Calculated properties

[r2SCAN+rVV10] orthorhombic Ga3GeSbAs2 (No. 31): unit-cell volume = 675.6 Å³, number of formula units Z = 4
[PET-OMat-S (machine-learned potential)] HfTiGe2Si2 (F222): unit-cell volume (24 atoms) = 389.1 Å³, volume per atom = 16.21 Å³
[r2SCAN meta-GGA] monoclinic La-Ni-Al compound La4NiAl (No. 11): unit-cell volume (12 atoms) = 348.0 Å³, volume per atom = 29.00 Å³
[r2SCAN meta-GGA] rhombohedral lithium aluminum sulfide LiAlS2 (No. 166): unit-cell volume (hexagonal axes) = 191.3 Å³, number of atoms in the cell = 12, volume per atom = 15.94 Å³
[r2SCAN meta-GGA] rhombohedral ordered AlP0.5Sb0.5 (No. 160): unit-cell volume (hexagonal axes, 24 atoms) = 594.3 Å³
[PET-OMat-S (machine-learned potential)] tetragonal ZrNbSi2Sb2 (No. 99): unit-cell volume (Z = 1) = 117.1 Å³
[RPBE] antifluorite Be2C: unit-cell volume = 82.80 Å³, number of formula units Z = 4, volume per atom = 6.900 Å³
[r2SCAN meta-GGA] NiAl2Cu3 (Pmmm): unit-cell volume (6 atoms) = 71.85 Å³
[r2SCAN meta-GGA] rhombohedral Ba-Pb compound BaPb3 (No. 166): unit-cell volume (hexagonal axes) = 1230 Å³, number of formula units Z = 9
[r2SCAN meta-GGA] orthorhombic Sc-Au-Zn compound Sc3AuZn (No. 63): unit-cell volume (20 atoms) = 402.6 Å³, volume per atom = 20.13 Å³
[mBEEF] rhombohedral La-Cu-Ga compound LaCu2Ga (No. 166): unit-cell volume (hexagonal axes, Z = 3) = 232.2 Å³
[r2SCAN meta-GGA] SiO2 (C2/m): unit-cell volume (Z = 24) = 1398 Å³